crystal & symmetry & system & functional & remark & result \\
\hline
ThIr3B2 & #191 & - & r2SCAN meta-GGA & - & vibrational Helmholtz energy A_vib at 50 K 40 meV per atom; vibrational Helmholtz energy A_vib at 100 K 36 meV per atom; vibrational Helmholtz energy A_vib at 200 K 16 meV per atom; vibrational Helmholtz energy A_vib at 298 K -13 meV per atom; vibrational Helmholtz energy A_vib at 600 K -142 meV per atom; vibrational Helmholtz energy A_vib at 1000 K -372 meV per atom \\
Zr4Rh3Ir & #139 & - & r2SCAN meta-GGA & - & elastic stiffness C11 225 GPa; elastic stiffness C12 137 GPa; elastic stiffness C13 157 GPa; elastic stiffness C33 193 GPa; elastic stiffness C44 41.8 GPa; elastic stiffness C66 13.3 GPa \\
Mg2MnPd3 & #12 & - & r2SCAN meta-GGA & - & average partial charge on magnesium by Bader partitioning 1.58 e; average partial charge on manganese by Bader partitioning 0.73 e; average partial charge on palladium by Bader partitioning -1.30 e \\
Ca4Rh3C5 & #12 & - & r2SCAN meta-GGA & - & V/N 16.9 Å³ per atom \\
YInCu & #107 & - & GGA-PBEsol & - & c13 59.24 GPa; c33 127.0 GPa; c44 45.88 GPa; ħω_p (directional average) 5.033 eV; ωp (basal plane) 5.337 eV; intraband plasma energy for polarisation parallel to the c axis 4.362 eV \\
Li6BP(PO4)2 & #6 & - & r2SCAN+rVV10 & - & V/N 10.8 Å³ per atom \\
CsRbAl2As2O7 & #44 & - & HSE06 hybrid DFT & - & calculated VBM–CBM gap 4.92 eV \\
amorphous Hf49Ta23Mg17Al11 oxide & - & - & r2SCAN+rVV10 & a learned potential made the glass & harmonic vibrational heat capacity per unit mass at 500 K 0.384 J g⁻¹ K⁻¹; harmonic vibrational heat capacity per unit mass at 600 K 0.398 J g⁻¹ K⁻¹ \\
NiPd2Zn5 & #139 & - & r2SCAN meta-GGA & - & Drude plasma energy ħΩ_p 7.01 eV; rms electron group velocity at EF 8.34 ×10⁵ m/s; figure of merit ρ0λ 8.59 ×10⁻¹⁶ Ω m²; min. plasma freq. 6.51 eV; maximum plasma energy ħω_p 7.25 eV; product of bulk resistivity and mean free path (ρ0λ) along the optimal axis 8.10 ×10⁻¹⁶ Ω m² \\
ordered Mg0.8Cd0.2S & #119 & - & HSE06 hybrid DFT & - & calculated lowest direct band-gap energy E_dir 3.767 eV \\
GeO2N & Pm & - & HSE06 hybrid DFT & - & ε∞ 2.50; refractive index n 1.58; birefringence magnitude 0.138; sub-bandgap reflectance 0.051; electronic polarisability 4.52 Å³ per formula unit \\
Mg2ZnO3 & #36 & nitrogen on the oxygen site, on the 4a site, fractional coordinates 0, 0.33, 0.89 & HSE06 hybrid DFT & - & (2+/+) level relative to the valence band maximum 0.46 eV; (2+/+) level's depth below the conduction band minimum 3.83 eV; (+/0) level relative to the valence band maximum 0.84 eV; (+/0) level's depth below the conduction band minimum 3.46 eV; (0/-) level relative to the valence band maximum 2.49 eV; (0/-) level's depth below the conduction band minimum 1.80 eV \\